Computed values

Crystal, Symmetry, Theory, Density of states within about 0.4 eV of the Fermi level [states/eV per atom]
Hf₂GeSb, "P6₃/mmc, no. 194", DFT-r2SCAN, 0.433